Simulation summary

We ran evGW0 from r2SCAN on ScSe2 (space group C2/m, No. 12) and found that its lowest direct quasiparticle bandgap at the evGW₀ level is 2.31 eV.